{"formula": "MgBeTe2", "sg": "I-42d", "xc": "r²SCANh", "cell volume V [Å³]": 442.7, "number of formula units Z": 4}
{"formula": "TiPo", "sg": "#194", "xc": "r²SCAN", "unit-cell volume (4 atoms) [Å³]": 94.29, "volume per atom [Å³]": 23.57}
{"formula": "ordered Sn0.4Si0.6O2", "sg": "#5", "xc": "rigid-ion Morse (force field)", "volume of the unit cell [Å³]": 827.2, "number of atoms in the cell": 30}
{"formula": "wurtzite cadmium sulfide", "xc": "GGA-PBEsol", "conventional cell volume (Z = 2) [Å³]": 98.82}